Simulation summary

formula; symmetry; functional; bulk modulus [GPa]
Hf3TiRu2; P4/mmm, No. 123; DFT (r2SCAN); 156
Ba2TbReO6; Fm-3m, No. 225; DFT (r2SCAN); 156
MgFeGe2O6; C2/c, No. 15; r²SCAN+U; 121
Ag2CdSiSeS3; Pc; r²SCAN+rVV10; 56